crystal, space group, case, method, remark, result
TiHf3P4, "P3m1, #156", under an applied pressure of 2.5 GPa, BLYP, -, mean density of states in a window of roughly ±0.2 eV centred on E_F 0.336 states/eV per atom
selenium oxydifluoride, "P21/m, #11", -, rVV10, without LO-TO splitting, highest Γ-point phonon frequency 963 1/cm
half-Heusler ZrFeTe, -, -, DFT-r2SCAN, without LO-TO splitting, highest Γ-point phonon frequency 237 1/cm
CuMgP, "F-43m, #216", -, DFT-PBEsol, doubtful, total (electronic + ionic) dielectric constant 18.4
BeTe(110)/InGaP2(112) [zincblende (110)], -, -, r²SCAN+rVV10 with HSE06 band edges, not checked against measurements, valence band lineup (film measured from the substrate) 0.14 eV; conduction band lineup (film measured from the substrate) 0.74 eV
Tl2PaCl6, P21/c, -, r²SCAN+rVV10, -, mean Bader effective charge Q_B of Tl 0.78 e; mean Bader effective charge Q_B of Pa 2.47 e; mean Bader effective charge Q_B of Cl -0.67 e
AgNb(PO4)2, C2/m, -, DFT-HSE06, -, theoretical lowest direct bandgap 3.05 eV; theoretical E_g^SOC 2.94 eV
Ag2ZnSiTe4, I-4, "Zn on Ag's site, site 2a at 0 0 0, in the growth that favours it most", r²SCAN+rVV10 with HSE06 band edges, further charges may be stable, defect formation energy at the valence band maximum (q = +1) -0.02 eV
IrPTe(010) surface, "Pca21, #29", film thickness 6.1 Å, DFT (LDA), doubtful: it includes the strain energy of another functional's geometry, surface formation energy 1.04 J/m²
amorphous Ga0.7Zr0.3O1.65 on GaN, -, -, dielectric-dependent PBE0, a learned potential made the glass, theoretical E_g (insulator) 5.302 eV
P-3m1 BaMg2Bi2(0001) on P63mc BeO(11-20), -, -, r²SCAN+rVV10, -, interface separation energy 0.38 J/m²; shortest interatomic distance across the interface 2.28 Å; potential step due to the interface dipole 0.80 eV
largely disordered BaHf on amorphous HfSiO4, -, -, DFT-r2SCAN, a learned potential made the glass, vacuum work function of the electrode cleaved from the insulator 2.422 eV; unrelaxed interfacial separation energy per unit area 2.909 J/m²
In4Ag2Se7, "C2, #5", -, r²SCAN+rVV10, -, bulk elastic modulus 38 GPa
Pu2Cl3F, "C2/m, #12", -, r²SCAN+rVV10, -, magnetization 0.95 T
Tb5O10Se2Cl3, "C2/m, #12", -, DFT-r2SCAN, 4f levels left out, theoretical V(∂E_g^dir/∂V) 0.47 eV; B 54.9 GPa
CN, "Pnnm, #58", -, mBJ, -, theoretical band gap 4.77 eV
V7Si(100) surface, "I4/mmm, #139", film thickness 4.2 Å, MACE-MPA-0 (machine-learned potential), -, surface formation energy 2.30 J/m²
W3ZrLuC5, "Pmn21, #31", -, DFT-r2SCAN, -, cell volume per atom 11.4 Å³ per atom
CaWO4(001)/BaMg2P2(0001), -, -, r²SCAN+rVV10 with HSE06 band edges, -, valence band lineup (film measured from the substrate) -4.04 eV; conduction band lineup (film measured from the substrate) -0.211 eV
Sc3CO2, "C2/c, #15", -, DFT-PBEsol, -, mass per unit volume 4.38 g/cc; energy above the convex hull of competing phases -44 meV per atom; N(E_F) 0.21 per eV per atom
PtSrAs, "P-6m2, #187", -, DFT-r2SCAN, -, wavelength of the reflectance dip 450 nm; reflectivity at the dip 32 %
RhCuSiS4, "Imma, #74", -, DFT-r2SCAN, -, closest Cu–S contact distance 2.25 Å; closest Si–S contact distance 2.28 Å; closest Rh–S contact distance 2.36 Å
Bi2Mg4O9, P-3c1, -, DFT-r2SCAN, -, formation energy -2.04 eV atom⁻¹
MgCaO2, R-3m, -0.8% biaxial strain in the (0001) plane, r²SCAN+D3(BJ), -, min. optical phonon freq. at Γ (imag. as negative) 222.7 1/cm; average high-frequency dielectric constant 3.383; direction-averaged n(0) 1.839; optical birefringence (extraordinary minus ordinary) 0.005